Compound & Space group & Theory & Offset of the lowest direct bandgap above the fundamental bandgap in one-shot GW before excitonic corrections [eV] \\
\hline
HgTc2O8 & P-3 & G₀W₀@r²SCAN & 0.12 \\
AuF3O9S3 & P21/c & G₀W₀@r²SCAN & 0.00 \\
CdMgSe2 & P-4m2 & G₀W₀@r²SCAN & 0.00 \\